Simulation summary

monoclinic Ba2ZnBiP (P2_1/m) was studied in r2SCAN+rVV10 shifted to the HSE06 gap, where its refractive index at 589 nm (along b) equals 3.86, its refractive index at 589 nm (at 30° from a) equals 3.57 and its refractive index at 589 nm (at 13° from c) equals 3.58.
tetragonal Ni2IrInB (P4/mmm) was studied in DFT (r2SCAN), where its Young's modulus equals 163 GPa, its Poisson ratio equals 0.36, its density equals 11.4 g/cm³ and its hydrostatic bulk modulus equals 195 GPa.
Within r2SCAN+rVV10 shifted to the HSE06 gap, orthorhombic C5H4O4 (Cmcm) is found to have an onset of direct absorption at 1 per μm of 6.23 eV, a theoretical onset above band gap of 0.03 eV, an onset of direct absorption at 10 per μm of 7.15 eV, a direct absorption at 589 nm of 0.00 per μm and an efficiency of an ideal solar cell 0.5 μm thick by direct absorption of 0.0 %.
rhombohedral BeHg2ZnTe4 (R3m) (+2.4% biaxial strain in the (10-10) plane, other dimensions held) was studied in DFT (PBEsol), where its lowest optical phonon at the zone centre (negative if imaginary) equals 21.54 cm⁻¹.